DFT results

| Crystal | Symmetry | Functional | Total magnetic moment per atom [μB/atom] |
|---|---|---|---|
| Gd₅Sn₃O | #193 | r2SCAN | 0.0 |